Calculated properties

melt-quenched amorphous Ge29Sb20Te51 by r2SCAN+rVV10 (remark: a learned potential made the glass; this method failed its lab check; its conductivities tend to be low) → thermal conductivity at 600 K from Allen-Feldman theory 0.156 W m-1 K-1
Co1 Ge1 Ni1 Si1 in Pm, no. 6, +0.5% biaxial strain in the (001) plane by LAK → density of states within about 0.2 eV of the Fermi energy 0.289 states/eV per atom
manganese cordierite Mn2Al4Si5O18 by r2SCAN+U → net magnetic moment μ 0.00 Bohr magnetons per atom
Sr4AsPCl2 in P2/m by r2SCAN+rVV10 → energy above the hull (EAH) 19 meV/atom, cohesive energy (E_coh) 4.11 eV/atom, ρ 3.64 g/cm³